{"compound": "orthorhombic TaMoN2", "space_group": "Pmm2, orthorhombic", "method": "r2SCAN+SOC", "formation energy [eV/atom]": -0.9}